| crystal | space group | functional | plasma frequency [eV] | root mean square (RMS) electron velocity on the Fermi surface [×10⁵ m/s] | ρ·λ [×10⁻¹⁶ Ω m²] | lowest plasma frequency ωp [eV] | largest principal value of ωp [eV] | product of resistivity and electron mean free path along the most favourable axis [×10⁻¹⁶ Ω m²] |
|---|---|---|---|---|---|---|---|---|
| yttrium palladium sulfide (Y₆Pd₂S) | P2₁/c, monoclinic | r2SCAN | 1.56 | 1.68 | 36.7 | 1.45 | 1.63 | 34.4 |
| IrLaCN | P4/nmm, tetragonal | r2SCAN | 4.43 | 6.30 | 16.3 | 4.17 | 4.55 | 15.2 |
| scandium zirconium germanide (Sc₅Zr₅Ge₆) | Amm2, orthorhombic | r2SCAN | 1.73 | 2.50 | 42.3 | 1.70 | 1.77 | 36.4 |
| Sc₂CoSn₆ intermetallic | Cmmm, orthorhombic | r2SCAN | 4.09 | 5.81 | 17.9 | 3.02 | 4.97 | 12.5 |
| Ti₆MnAl₂ intermetallic | P6̄2m, hexagonal | r2SCAN | 1.24 | 1.08 | 37.5 | 1.14 | 1.42 | 30.0 |
| YCu2Sb2 | Cmcm | r2SCAN | 4.19 | 7.78 | 24.6 | 1.72 | 5.02 | 17.8 |
| Sc₄AgAu₃ intermetallic | R3̄m, rhombohedral | r2SCAN | 4.70 | 5.16 | 11.9 | 4.49 | 4.80 | 11.5 |
| La₁₂Co₅Pt intermetallic | C2/m, monoclinic | r2SCAN+rVV10 | 2.65 | 3.01 | 22.8 | 2.03 | 2.92 | 19.4 |